DFT results

GdInO3 (P63cm) (at 600 K) was studied in r2SCAN meta-GGA, where its cubic forces at classical thermal displacements percent of harmonic equals 23, its four phonon percent of heat carrying phonons scattering equals 8 and its tunnelling percent of conductivity equals 11.
Within r2SCAN+rVV10, hexagonal GaS (300 K) is found to have a cubic forces at classical thermal displacements percent of harmonic of 16, a four phonon percent of heat carrying phonons scattering of 11 and a tunnelling percent of conductivity of 0.00.
FeAlO(PO4) (P21/c, No. 14) (300 K) was studied in r2SCAN+U, where its cubic forces at classical thermal displacements percent of harmonic equals 13, its four phonon percent of heat carrying phonons scattering equals 12 and its tunnelling percent of conductivity equals 6.
ordered Cd0.5Zn0.5O (P3m1, No. 156) (300 K) was studied in r2SCAN meta-GGA, where its cubic forces at classical thermal displacements percent of harmonic equals 23, its four phonon percent of heat carrying phonons scattering equals 18 and its tunnelling percent of conductivity equals 1.
Within r2SCAN+U, CrTiMoO6 (P42nm, No. 102) (300 K) is found to have a cubic forces at classical thermal displacements percent of harmonic of 14, a four phonon percent of heat carrying phonons scattering of 15 and a tunnelling percent of conductivity of 14.
In2S3 (R-3) (at 300 K) was studied in r2SCAN meta-GGA, where its cubic forces at classical thermal displacements percent of harmonic equals 19, its four phonon percent of heat carrying phonons scattering equals 7 and its tunnelling percent of conductivity equals 11.
CaMnRuO6 (P312) (at 300 K) was studied in r2SCAN+U, where its cubic forces at classical thermal displacements percent of harmonic equals 16, its four phonon percent of heat carrying phonons scattering equals 4 and its tunnelling percent of conductivity equals 5.
EuPS3 (P21/c, No. 14) (300 K) was studied in r2SCAN meta-GGA, where its cubic forces at classical thermal displacements percent of harmonic equals 17, its four phonon percent of heat carrying phonons scattering equals 7 and its tunnelling percent of conductivity equals 7.